Rh<sub>2</sub>SnV (I4/mmm, No. 139) was studied in r²SCAN, where its E above hull equals 0.0 meV/atom, its crystal binding energy relative to isolated atoms equals 5.19 eV atom⁻¹, its density of states at the Fermi energy equals 0.37 per eV per atom, its unrenormalized Sommerfeld coefficient γ<sub>0</sub> equals 3.44 mJ/(mol K²), its mass density equals 10.23 g cm⁻³ and its energy of formation including the spin-orbit interaction equals -0.485 eV atom⁻¹. IrNNa<sub>2</sub> (P-3m1, No. 164) was studied in r²SCAN, where its E above hull equals 0.0 meV/atom, its crystal binding energy relative to isolated atoms equals 3.72 eV atom⁻¹, its density of states at the Fermi energy equals 0.18 per eV per atom, its unrenormalized Sommerfeld coefficient γ<sub>0</sub> equals 1.68 mJ/(mol K²), its mass density equals 5.96 g cm⁻³ and its energy of formation including the spin-orbit interaction equals -0.189 eV atom⁻¹. Ca<sub>3</sub>Cu<sub>2</sub>Ni<sub>2</sub>P<sub>4</sub> (P-3m1, No. 164) was studied in r²SCAN, where its E above hull equals 50 meV/atom, its crystal binding energy relative to isolated atoms equals 4.27 eV atom⁻¹, its density of states at the Fermi energy equals 0.32 per eV per atom, its unrenormalized Sommerfeld coefficient γ<sub>0</sub> equals 8.4 mJ/(mol K²) and its mass density equals 4.26 g cm⁻³. Within r2SCAN+rVV10, Ag<sub>6</sub>SeTe<sub>2</sub> (C2/c, No. 15) is found to have an E above hull of 67 meV/atom, a crystal binding energy relative to isolated atoms of 3.00 eV atom⁻¹, a density of states at the Fermi energy of 0.016 per eV per atom, an unrenormalized Sommerfeld coefficient γ<sub>0</sub> of 0.36 mJ/(mol K²), a mass density of 8.07 g cm⁻³ and an energy of formation including the spin-orbit interaction of -0.026 eV atom⁻¹. SSe<sub>3</sub>Ti<sub>3</sub> (P6<sub>3</sub>/m, No. 176) was studied in r²SCAN, where its E above hull equals 0.0 meV/atom, its crystal binding energy relative to isolated atoms equals 4.98 eV atom⁻¹, its density of states at the Fermi energy equals 0.29 per eV per atom, its unrenormalized Sommerfeld coefficient γ<sub>0</sub> equals 4.69 mJ/(mol K²) and its mass density equals 4.73 g cm⁻³. Within r²SCAN, Y2Pt3GeSi4 (P-4m2) is found to have an E above hull of 49 meV/atom, a crystal binding energy relative to isolated atoms of 5.74 eV atom⁻¹, a density of states at the Fermi energy of 0.28 per eV per atom, an unrenormalized Sommerfeld coefficient γ<sub>0</sub> of 6.6 mJ/(mol K²), a mass density of 9.04 g cm⁻³ and an energy of formation including the spin-orbit interaction of -0.952 eV atom⁻¹. Hf3Au2Al (Fd-3m) was studied in r²SCAN, where its E above hull equals 95 meV/atom, its crystal binding energy relative to isolated atoms equals 5.37 eV atom⁻¹, its density of states at the Fermi energy equals 0.59 per eV per atom, its unrenormalized Sommerfeld coefficient γ<sub>0</sub> equals 8.40 mJ/(mol K²), its mass density equals 13.86 g cm⁻³ and its energy of formation including the spin-orbit interaction equals -0.489 eV atom⁻¹. Ac<sub>4</sub>BiTe<sub>3</sub> (I4/mmm, No. 139) was studied in r2SCAN+rVV10, where its E above hull equals 0.0 meV/atom, its crystal binding energy relative to isolated atoms equals 4.84 eV atom⁻¹, its density of states at the Fermi energy equals 0.50 per eV per atom, its unrenormalized Sommerfeld coefficient γ<sub>0</sub> equals 9.36 mJ/(mol K²), its mass density equals 8.21 g cm⁻³ and its energy of formation including the spin-orbit interaction equals -1.649 eV atom⁻¹. Within r²SCAN, CuGa<sub>2</sub>MgPt<sub>4</sub> (R-3m, No. 166) is found to have an E above hull of 70 meV/atom, a crystal binding energy relative to isolated atoms of 4.85 eV atom⁻¹, a density of states at the Fermi energy of 0.42 per eV per atom, an unrenormalized Sommerfeld coefficient γ<sub>0</sub> of 8.00 mJ/(mol K²), a mass density of 14.49 g cm⁻³ and an energy of formation including the spin-orbit interaction of -0.563 eV atom⁻¹. W2Ni8Pt (C2/m) was studied in r²SCAN, where its E above hull equals 52 meV/atom, its crystal binding energy relative to isolated atoms equals 5.40 eV atom⁻¹, its density of states at the Fermi energy equals 0.74 per eV per atom, its unrenormalized Sommerfeld coefficient γ<sub>0</sub> equals 19.0 mJ/(mol K²), its mass density equals 13.21 g cm⁻³ and its energy of formation including the spin-orbit interaction equals -0.044 eV atom⁻¹. AuCu<sub>2</sub>S<sub>4</sub>Sb (I-42m, No. 121) was studied in r²SCAN, where its E above hull equals 99 meV/atom, its crystal binding energy relative to isolated atoms equals 3.38 eV atom⁻¹, its density of states at the Fermi energy equals 0.04 per eV per atom, its unrenormalized Sommerfeld coefficient γ<sub>0</sub> equals 0.80 mJ/(mol K²), its mass density equals 5.77 g cm⁻³ and its energy of formation including the spin-orbit interaction equals -0.178 eV atom⁻¹. Within r2SCAN+rVV10, CuPd<sub>2</sub>Te<sub>6</sub> (P-31m, No. 162) is found to have an E above hull of 11 meV/atom, a crystal binding energy relative to isolated atoms of 3.35 eV atom⁻¹, a density of states at the Fermi energy of 0.54 per eV per atom, an unrenormalized Sommerfeld coefficient γ<sub>0</sub> of 11.43 mJ/(mol K²), a mass density of 8.00 g cm⁻³ and an energy of formation including the spin-orbit interaction of -0.235 eV atom⁻¹. Ag<sub>2</sub>MgSc (P4/mmm, No. 123) was studied in r²SCAN, where its E above hull equals 24 meV/atom, its crystal binding energy relative to isolated atoms equals 3.11 eV atom⁻¹, its density of states at the Fermi energy equals 0.54 per eV per atom, its unrenormalized Sommerfeld coefficient γ<sub>0</sub> equals 5.04 mJ/(mol K²) and its mass density equals 6.20 g cm⁻³. Within r²SCAN, PdRh<sub>2</sub>Ti (P4/mmm, No. 123) is found to have an E above hull of 39 meV/atom, a crystal binding energy relative to isolated atoms of 5.54 eV atom⁻¹, a density of states at the Fermi energy of 0.73 per eV per atom, an unrenormalized Sommerfeld coefficient γ<sub>0</sub> of 6.92 mJ/(mol K²) and a mass density of 10.55 g cm⁻³. BPt<sub>6</sub> (Fddd, No. 70) was studied in r²SCAN, where its E above hull equals 28 meV/atom, its crystal binding energy relative to isolated atoms equals 5.86 eV atom⁻¹, its density of states at the Fermi energy equals 0.98 per eV per atom, its unrenormalized Sommerfeld coefficient γ<sub>0</sub> equals 16.24 mJ/(mol K²), its mass density equals 19.43 g cm⁻³ and its energy of formation including the spin-orbit interaction equals -0.087 eV atom⁻¹. Au<sub>3</sub>Ba<sub>2</sub>In<sub>4</sub>Mg (P-4m2, No. 115) was studied in r²SCAN, where its E above hull equals 65 meV/atom, its crystal binding energy relative to isolated atoms equals 3.15 eV atom⁻¹, its density of states at the Fermi energy equals 0.57 per eV per atom, its unrenormalized Sommerfeld coefficient γ<sub>0</sub> equals 13.4 mJ/(mol K²), its mass density equals 8.36 g cm⁻³ and its energy of formation including the spin-orbit interaction equals -0.595 eV atom⁻¹. Cu<sub>2</sub>GaSc<sub>6</sub> (Immm, No. 71) was studied in r²SCAN, where its E above hull equals 37 meV/atom, its crystal binding energy relative to isolated atoms equals 4.15 eV atom⁻¹, its density of states at the Fermi energy equals 0.83 per eV per atom, its unrenormalized Sommerfeld coefficient γ<sub>0</sub> equals 17.55 mJ/(mol K²) and its mass density equals 4.24 g cm⁻³. Ba<sub>2</sub>InO<sub>4</sub> (I4/mmm, No. 139) was studied in r²SCAN, where its E above hull equals 64 meV/atom, its crystal binding energy relative to isolated atoms equals 4.83 eV atom⁻¹, its density of states at the Fermi energy equals 0.36 per eV per atom, its unrenormalized Sommerfeld coefficient γ<sub>0</sub> equals 5.95 mJ/(mol K²) and its mass density equals 6.35 g cm⁻³. Bi<sub>2</sub>Hf<sub>3</sub>Ti<sub>4</sub> (C2/m, No. 12) was studied in r²SCAN, where its E above hull equals 88 meV/atom, its crystal binding energy relative to isolated atoms equals 4.79 eV atom⁻¹, its density of states at the Fermi energy equals 0.68 per eV per atom, its unrenormalized Sommerfeld coefficient γ<sub>0</sub> equals 14.31 mJ/(mol K²), its mass density equals 10.26 g cm⁻³ and its energy of formation including the spin-orbit interaction equals -0.053 eV atom⁻¹. Within r²SCAN, Fe<sub>6</sub>Pt<sub>5</sub>Rh (Immm, No. 71) is found to have an E above hull of 16 meV/atom, a crystal binding energy relative to isolated atoms of 5.46 eV atom⁻¹, a density of states at the Fermi energy of 0.73 per eV per atom, an unrenormalized Sommerfeld coefficient γ<sub>0</sub> of 20.8 mJ/(mol K²), a mass density of 14.15 g cm⁻³ and an energy of formation including the spin-orbit interaction of -0.295 eV atom⁻¹. Hf<sub>2</sub>InZn<sub>3</sub> (Fmmm, No. 69) was studied in r²SCAN, where its E above hull equals 31 meV/atom, its crystal binding energy relative to isolated atoms equals 3.50 eV atom⁻¹, its density of states at the Fermi energy equals 0.41 per eV per atom, its unrenormalized Sommerfeld coefficient γ<sub>0</sub> equals 5.76 mJ/(mol K²), its mass density equals 10.4 g cm⁻³ and its energy of formation including the spin-orbit interaction equals -0.248 eV atom⁻¹. Within r²SCAN, CaSc2Cu3 (P4/mmm) is found to have an E above hull of 37 meV/atom, a crystal binding energy relative to isolated atoms of 3.82 eV atom⁻¹, a density of states at the Fermi energy of 0.67 per eV per atom, an unrenormalized Sommerfeld coefficient γ<sub>0</sub> of 9.54 mJ/(mol K²) and a mass density of 4.81 g cm⁻³. AlFe<sub>2</sub> (Immm, No. 71) was studied in r²SCAN, where its E above hull equals 81 meV/atom, its crystal binding energy relative to isolated atoms equals 4.45 eV atom⁻¹, its density of states at the Fermi energy equals 0.44 per eV per atom, its unrenormalized Sommerfeld coefficient γ<sub>0</sub> equals 3.12 mJ/(mol K²) and its mass density equals 6.17 g cm⁻³. Y8GeSe4S3 (R-3m) was studied in r²SCAN, where its E above hull equals 4 meV/atom, its crystal binding energy relative to isolated atoms equals 5.53 eV atom⁻¹, its density of states at the Fermi energy equals 0.40 per eV per atom, its unrenormalized Sommerfeld coefficient γ<sub>0</sub> equals 14.9 mJ/(mol K²) and its mass density equals 5.37 g cm⁻³.